Calculated properties

CdBe₄S₃Se₂ (R3m, #160) was studied in PET-OMAD-S (machine-learned potential), where its cell volume (hexagonal axes) equals 514.9 Å³ and its number of formula units Z equals 3.

Within PBEsol, Mg2Cd3SeSTe3 (C2221) is found to have a cell volume (40 atoms) of 1215 Å³.